r2SCAN predicts that NaLi₂Sb (Fm-3m) has a cell volume V of 314.7 Å³ and a number of atoms in the cell of 16.

PBEsol gives Hf3Ti2N5 (R-3m) a cell volume V (hexagonal axes, 30 atoms) of 317.1 Å³ and a volume per atom of 10.57 Å³.

PET-OMat-S (machine-learned potential) gives zircon gadolinium vanadate a cell volume V of 341.7 Å³ and a number of formula units Z of 4.

r²SCAN+U+rVV10 gives Tl4CrMoCl8 (P4mm) a cell volume V (14 atoms) of 399.6 Å³.

rev-vdW-DF2 gives HfSnS3Se (Cm) a cell volume V of 280.7 Å³ and a number of formula units Z of 2.

r2SCAN predicts that La2CuZn2 (C2/m) has a cell volume V (Z = 4) of 463.6 Å³.

LDA gives Bi₃O₄I (P4/mmm) a cell volume V of 145.9 Å³ and a number of atoms in the cell of 8.

r2SCAN gives InAlPSb (R3m) a cell volume V (hexagonal axes) of 656.2 Å³ and a number of formula units Z of 6.

r2SCAN predicts that Zr₁₁Ir₄Zn₉ (Cmmm) has a cell volume V (Z = 2) of 889.0 Å³ and a volume per atom of 18.52 Å³.

vdW-DF3-opt2 predicts that rock-salt thulium arsenide (Fm-3m) has a cell volume V of 184.3 Å³ and a number of atoms in the cell of 8.

PET-OMat-S (machine-learned potential) predicts that Hg₄Zn₄Se₇Te (P3m1) has a cell volume V (16 atoms) of 444.6 Å³.

r2SCAN predicts that CaAl₂Se₄ (I422) has a cell volume V of 355.5 Å³, a number of atoms in the cell of 14 and a volume per atom of 25.40 Å³.

PET-OMat-S (machine-learned potential) predicts that Mo₃CrN₄ (P2/m) has a cell volume V of 77.11 Å³ and a number of atoms in the cell of 8.

PBEsol predicts that AlO (aluminum monoxide) (I4/mmm) has a cell volume V (Z = 4) of 102.8 Å³.

MACE-MPA-0 (machine-learned potential) predicts that BaLa₃As₃S (P-6m2) has a cell volume V (Z = 1) of 275.8 Å³.

PBEsol gives Sr₂CuBiO₆ (Fm-3m) a cell volume V of 519.2 Å³ and a number of atoms in the cell of 40.